Computed values

crystal & space group & method & result \\
\hline
FeSi$_{2}$Ti & Pbam, no. 55 & DFT (r2SCAN) & interband ε2 (0.5 eV) 76; interband ε2 (0.75 eV) 42; interband ε2 (1 eV) 32; interband ε2 (1.25 eV) 25; interband ε2 (1.5 eV) 23; interband ε2 (2 eV) 19 \\
Ba$_{2}$SSe & R$\bar{3}$m, no. 166 & GW (G0W0 from r2SCAN) & computed least direct gap 3.87 eV; quasiparticle weight at valence top 0.78; quasiparticle weight at conduction bottom 0.82; computed band gap with spin-orbit coupling 3.56 eV; computed least direct gap with spin-orbit coupling 3.76 eV \\